Computed values

crystal & space group & method & result \\
\hline
FeON & I4/mmm & r2SCAN & shear modulus 59.0 GPa; tensile modulus 157 GPa; Poisson ratio (ν) 0.33; theoretical density 4.51 g cm⁻³; B 150 GPa; universal anisotropic index 1.4 \\
cubic HfOS & P213, no. 198 & r2SCAN & shear modulus 65 GPa; tensile modulus 170 GPa \\
tetragonal Pt6AuAl & P4/mmm, no. 123 & r2SCAN & shear modulus 56.5 GPa; tensile modulus 157 GPa; Poisson ratio (ν) 0.39; theoretical density 19 g cm⁻³; B 241 GPa; universal anisotropic index 0.87 \\
cubic Ba2CuNbO6 & Fm-3m, no. 225 & r²SCAN+U & shear modulus 86 GPa; tensile modulus 217 GPa \\
orthorhombic BaCa5Zn6 & Cmmm, no. 65 & r2SCAN & shear modulus 19.3 GPa; tensile modulus 48.3 GPa; Poisson ratio (ν) 0.25; theoretical density 3.89 g cm⁻³; B 32.9 GPa; universal anisotropic index 0.47 \\
monoclinic Y2Cr4Ga3C3 & C2/c, no. 15 & r2SCAN & shear modulus 96.5 GPa; tensile modulus 231 GPa; Poisson ratio (ν) 0.20; theoretical density 6.43 g cm⁻³; B 127 GPa; universal anisotropic index 0.04 \\
tetragonal SrPd2SiP & I4mm, no. 107 & r2SCAN & shear modulus 50.6 GPa; tensile modulus 132 GPa; Poisson ratio (ν) 0.30; theoretical density 6.65 g cm⁻³; B 110 GPa; universal anisotropic index 0.33 \\
monoclinic Sr7Si21N32 & Pm, no. 6 & r2SCAN & shear modulus 102 GPa; tensile modulus 255 GPa \\
orthorhombic NaGe2N3 & Cmc21, no. 36 & r2SCAN & shear modulus 85.5 GPa; tensile modulus 216 GPa; Poisson ratio (ν) 0.26; theoretical density 4.78 g cm⁻³; B 152 GPa; universal anisotropic index 0.26 \\
orthorhombic Mg2HgS3 & Fdd2, no. 43 & r2SCAN & shear modulus 18.8 GPa; tensile modulus 51.0 GPa; Poisson ratio (ν) 0.36; theoretical density 4.04 g cm⁻³; B 59.0 GPa; universal anisotropic index 1.3 \\
monoclinic Sr2AuIn2 & C2/m, no. 12 & r2SCAN & shear modulus 15.3 GPa; tensile modulus 41.0 GPa; Poisson ratio (ν) 0.34; theoretical density 6.60 g cm⁻³; B 41.1 GPa; universal anisotropic index 0.74 \\
tetragonal Sn3O4 & P42/mbc, no. 135 & r2SCAN & shear modulus 20.1 GPa; tensile modulus 54.8 GPa; Poisson ratio (ν) 0.36; theoretical density 5.95 g cm⁻³; B 64.2 GPa; universal anisotropic index 9.2 \\
rhombohedral CrMoF6 & R-3, no. 148 & r²SCAN+U & shear modulus 30.6 GPa; tensile modulus 69.8 GPa; Poisson ratio (ν) 0.14; theoretical density 4.23 g cm⁻³; B 28.3 GPa; universal anisotropic index 4.9 \\
cubic Ca4Pd7Au6 & Im-3m, no. 229 & r2SCAN & shear modulus 18.4 GPa; tensile modulus 52.2 GPa; Poisson ratio (ν) 0.42; theoretical density 10.7 g cm⁻³; B 103 GPa; universal anisotropic index 0.14 \\
monoclinic Ba3Sr2CaTe6 & C2/m, no. 12 & r²SCAN+rVV10 & shear modulus 20.9 GPa; tensile modulus 52.3 GPa; Poisson ratio (ν) 0.25; theoretical density 4.92 g cm⁻³; B 35.1 GPa; universal anisotropic index 1.2 \\
C13H19NO4 & P21 & r²SCAN+rVV10 & shear modulus 8.3 GPa; tensile modulus 21.2 GPa; Poisson ratio (ν) 0.27; theoretical density 1.43 g cm⁻³; B 14.9 GPa; universal anisotropic index 1.1 \\
cubic WNi4Pt & F-43m, no. 216 & r2SCAN & shear modulus 132 GPa; tensile modulus 341 GPa; Poisson ratio (ν) 0.29; theoretical density 14.4 g cm⁻³; B 276 GPa; universal anisotropic index 0.03 \\
Sc2Pt4GeSi & Amm2 & r2SCAN & shear modulus 69.8 GPa; tensile modulus 186 GPa; Poisson ratio (ν) 0.33; theoretical density 12.4 g cm⁻³; B 179 GPa; universal anisotropic index 1.3 \\
tetragonal Sc2P3N7 & P-421m, no. 113 & r2SCAN & shear modulus 118 GPa; tensile modulus 295 GPa; Poisson ratio (ν) 0.25; theoretical density 3.74 g cm⁻³; B 194 GPa; universal anisotropic index 0.70 \\
ScZr2N3 & P-3m1 & r2SCAN & shear modulus 169 GPa; tensile modulus 412 GPa \\
monoclinic Ni5O8 & C2/m, no. 12 & r²SCAN+U & shear modulus 78.0 GPa; tensile modulus 203 GPa; Poisson ratio (ν) 0.30; theoretical density 5.69 g cm⁻³; B 158 GPa; universal anisotropic index 1.3 \\
orthorhombic Lu7Pd2Te2 & Imm2, no. 44 & r2SCAN & shear modulus 33.7 GPa; tensile modulus 87.2 GPa; Poisson ratio (ν) 0.29; theoretical density 10 g cm⁻³; B 69.9 GPa; universal anisotropic index 0.24 \\
tetragonal MgIn2GeN4 & I-4, no. 82 & r2SCAN & shear modulus 72 GPa; tensile modulus 187 GPa \\
pyrochlore Ca2Ir2O7 & - & r2SCAN & shear modulus 89 GPa \\